Simulation summary

LDA predicts that SnSiO4 (space group Cmmm) has a volume of the conventional unit cell of 117.0 Å³, a number of formula units Z of 2 and a volume per atom of 9.749 Å³.

PBEsol gives CdSiN2 (space group I-42d) a volume of the conventional unit cell (16 atoms) of 187.2 Å³.

r2SCAN gives Mg7Sn (space group P-6m2) a volume of the conventional unit cell of 180.7 Å³, a number of formula units Z of 1 and a volume per atom of 22.58 Å³.

r2SCAN gives Cs2YScS4 (space group P-3m1) a volume of the conventional unit cell (8 atoms) of 220.4 Å³.

r2SCAN predicts that YCuTeS (space group Cm) has a volume of the conventional unit cell of 384.8 Å³ and a number of atoms in the cell of 16.

revPBE predicts that chalcopyrite CuAlSe2 has a volume of the conventional unit cell of 364.3 Å³ and a number of atoms in the cell of 16.

PET-OMAD-S (machine-learned potential) predicts that In5N3As2 (space group R3m) has a volume of the conventional unit cell (hexagonal axes, Z = 3) of 597.8 Å³.

r2SCAN gives UO3 (space group P2/m) a volume of the conventional unit cell (12 atoms) of 225.8 Å³.

PBEsol predicts that TaAl (space group Cmmm) has a volume of the conventional unit cell (Z = 2) of 65.47 Å³ and a volume per atom of 16.37 Å³.

r2SCAN-L gives IrRhZnSi (space group F-43m) a volume of the conventional unit cell (16 atoms) of 211.8 Å³ and a volume per atom of 13.24 Å³.

r2SCAN gives Ag4Te3 (space group R-3m) a volume of the conventional unit cell (hexagonal axes) of 518.4 Å³ and a number of formula units Z of 3.

MS-PBEl predicts that BeCdZn2Te4 (space group R3m) (remark: doubtful: the cell isn't fully relaxed) has a volume of the conventional unit cell (hexagonal axes) of 691.6 Å³, a number of formula units Z of 3 and a volume per atom of 28.82 Å³.